DFT results

[DFT (r2SCAN)] Y2Cr4Ga3C3 (space group C2/c): shear modulus = 96.5 GPa, Young's modulus = 231 GPa, Poisson ratio = 0.20, density = 6.43 g/cm³, hydrostatic bulk modulus = 127 GPa, universal anisotropy index = 0.04
[DFT (r2SCAN)] Na15Mg4Al7Sn4O30 (space group P1): shear modulus = 33 GPa, Young's modulus = 85 GPa